Calculated properties

Ca<sub>2</sub>Pd<sub>6</sub>As<sub>3</sub> (P-62m)
functional: r2SCAN
volume of the unit cell: 203.5 Å³
number of formula units Z: 1

CuAuSe (C222)
functional: r2SCAN+rVV10
unit cell volume: 248.9 Å³
number of atoms in the cell: 12
volume per atom: 20.74 Å³